r2SCAN+rVV10 and r2SCAN run on BaSrAuBi (F-43m) (remark: signs depend on the cell's orientation) finished: piezo constant e14 = 0.15 C/m2
HSE06 run on ReP2O7 (P-1) finished: calculated E_g = 3.34 eV
r2SCAN with HSE06 band edges run on crystalline NiPt/a-HfO₂ gate stack, interfacial oxygen 4.5 nm⁻² (remark: a learned potential made the glass; doubtful) finished: hole Schottky barrier = 2.257 eV
r2SCAN with HSE06 band edges run on HfS2 (Fd-3m), Nb on Hf's site finished: full width at half maximum of the emission band at 300 K for hole capture at charge 0 = 0.33 eV
r²SCAN run on ErNiSi2 (Cmcm) finished: average Bader volume of Er = 15.0 Å^3, average Bader volume of Ni = 14.7 Å^3, average Bader volume of Si = 16.7 Å^3
r2SCAN+rVV10 with HSE06 band edges run on HgCdSeS (R3m), S vacancy, under the most favorable growth conditions for the defect (remark: further charges may be stable) finished: E_form (E_F at midgap) = 1.29 eV
r2SCAN+rVV10 run on a-Si₀.₉₄Mg₀.₀₆O₀.₃₈₄N₁.₀₃₈ (remark: a learned potential made the glass) finished: mass per unit volume = 2.871 g cm⁻³, E = 195.871 GPa, mean coordination of the cations = 4.044, average nearest-neighbor bond length = 1.742 Å, energy of formation = -1.513 eV per atom
LDA run on Li₂RuO₃ (Immm) finished: total magnetic moment per atom = 0.14 μB/atom
r2SCAN+rVV10 run on β-NaFeO2-type LiGaO₂(100)–Pt(111) interface finished: film–substrate separation = 2.11 Å
r²SCAN run on Zr2RuZn (P4/mmm) finished: L* value = 79, CIELAB a* = -1, CIE b* = 6, chroma (C*_ab) = 6
r²SCAN run on CoB2SnO6 (R-3), Bi substituting for Sn, 1 in 4 finished: unit-cell edge length a = 4.747 Å, cell length c = 15.16 Å, average bond length at the dopant site (6 nearest neighbors) = 2.325 Å, relative change in volume per atom = 2.691 %
SevenNet-l3i5 (machine-learned potential) run on KNaMg₂Sn₄O₁₀F₂ (C2/m) finished: average volume per atom = 16.5 Å³/atom
DD-RSH-CAM run on K₃(CO₃)F (R-3c), substitutional Sr impurity at the K site (remark: further charges may be stable) finished: (+/0) level relative to the valence band maximum = 8.06 eV, (+/0) level's depth below the conduction band minimum = 1.19 eV, (0/−) level relative to the valence band maximum = 8.44 eV, (0/−) level's depth below the conduction band minimum = 0.80 eV
r2SCAN+D3(BJ) run on Ta₂Pt₃S₂Se₈ (C2/m), atomically thin sheet, 2 monolayers finished: cleavage energy = 0.46 J m-2
r2SCAN+rVV10 run on SnMn₂S₆ (P-3m1) finished: lowest optical-branch frequency at the BZ center (negative for an imaginary mode) = 22.99 cm-1
r²SCAN run on GdNi2P2 (I4/mmm) finished: free-carrier plasma energy without interband screening = 4.02 eV, minimum unscreened plasma energy over polarizations = 3.80 eV, position of the lowest plasmon resonance = 18.42 eV, solar absorptivity of the opaque material = 48 %, daylight transmittance of a 10 nm film = 30 %, spectral width of the hyperbolic regime = 0.00 eV
r²SCAN run on La₈NiCu₂ (C2/m) finished: heat of formation = -0.09 eV per atom
r2SCAN+rVV10 run on Tl₂BaTe₂ (R-3m), temperature: 300 finished: highest principal lattice thermal conductivity (LTC) at 300 K from an r2SCAN phonon BTE calculation = 0.70 W m-1 K-1, isotope-pure κ_ph at T = 300 K, averaged over directions (BTE, r2SCAN) = 0.68 W m-1 K-1, proportion of heat-carrying phonon scattering due to four-phonon interactions in an r2SCAN BTE calculation at 300 K = 12.0 %, phonon mean free path at which the normalized cumulative κ_L reaches 0.5 (BTE with r2SCAN, T = 300 K) = 7.5 nm, κ_lat along the a axis at 300 K from the phonon Boltzmann equation in r2SCAN = 0.67 W m-1 K-1, κ_ph(300 K) parallel to b from the Peierls–Boltzmann equation at the r²SCAN level = 0.67 W m-1 K-1
HSE06+D3(BJ) run on VSb₃Se₈ (R-3m), atomically thin sheet, 1 ML finished: total magnetic moment per atom = 0.17 μB/atom
PET-MAD-S 1.6 (machine-learned potential) run on GaAg₃ (Pm-3m) finished: heat of formation = 0.03 eV per atom
HSE06 run on Ca2IrPd3Ga4 (C222), Al substituting for Ga (site 1 of 3), 1 in 12 finished: average DOS within approximately ±0.4 eV of the Fermi level = 0.340 states/eV per atom
r2SCAN shifted to the HSE06 gap run on LiCaMgSiN₃ (C2/m) finished: long-wavelength refractive index = 2.04, clamped-ion dielectric permittivity ε(∞) = 4.18, refractive index n (λ = 589 nm) = 2.09, static electronic birefringence = 0.040, birefringence at a wavelength of 589 nm = 0.051, Abbe number = 29
r2SCAN+U run on Cu2GaAlO2(AsO4)2 (P21) finished: V_zz(Ga) = -2.71 ×10²¹ V/m², Ga quadrupolar asymmetry parameter η_Q = 0.94, absolute value of the nuclear quadrupole coupling constant of gallium = 11.2 MHz, position of the highest-frequency peak in the gallium NQR spectrum = 6.37 MHz, V_zz(Al) = -0.97 ×10²¹ V/m², Al quadrupolar asymmetry parameter η_Q = 0.87
r2SCAN+rVV10 with HSE06 band edges run on K₃AlAs₂ (P-1), substitutional vanadium impurity at the Al site, lattice site 2i, frac. coords [0.17, 0.11, 0.51] finished: emission FWHM at 300 K for electron capture in charge state +2 = 0.31 eV
GGA-PBEsol run on CaPd₂P₄ (I4/mmm), lattice parameters set to BaPd₂P₄ values finished: lowest optical-branch frequency at the BZ center (negative for an imaginary mode) = 24.30 cm-1
HSE06 run on CaAl₂Si₂O₈ (P2₁) finished: calculated smallest direct band-gap energy E_g,dir = 6.63 eV, calculated band gap with SOC = 6.63 eV
HSE06+BSE run on InAlCl₆ (C2), +1.5% [100] uniaxial strain, lateral dimensions fixed finished: binding energy E_b of the lowest-energy direct exciton = 1.303 eV, lowest optically allowed excitonic transition energy = 4.232 eV, absorption edge at α = 10 μm⁻¹ = 4.178 eV, power reflection coefficient at 589 nm = 10.03 %, refractive index n (λ = 589 nm) = 1.927
r²SCAN run on FeNiSi₂ (Cm) finished: Fe 3d partial density of states at the Fermi level per eV per Fe atom = 0.25, Ni 3d partial density of states at the Fermi level per eV per Ni atom = 0.081, Si 3p partial density of states at the Fermi level per eV per Si atom = 0.060
r2SCAN+rVV10 run on La₂SiO₄I₂ (P-1) finished: shear elastic modulus = 13.3 GPa, E = 34.8 GPa, Poisson ratio = 0.30, crystal density = 5.17 g cm⁻³, bulk modulus (K) = 22.9 GPa, A^U = 3.0
r²SCAN run on Li₂Mo₃S₄ (P-1) finished: shear elastic modulus = 43 GPa, E = 107 GPa
DD-RSH-CAM run on Al3O3N (R-3m) finished: calculated difference between the lowest direct and fundamental band gaps (E_dir − E_g) in DD-RSH-CAM = 0.00 eV
r²SCAN run on Rb₂CaThSe₄ (P2/m) finished: heat of formation = -1.96 eV per atom